First-principles data

Formula & Space group & Functional & Remark & Most imaginary phonon frequency [cm-1] & Highest phonon frequency [cm-1] & Highest longitudinal phonon frequency at gamma [cm-1] \\
\hline
MgZnSnF6 & P312 & r²SCAN & has imaginary modes & -19 & 515 & 515 \\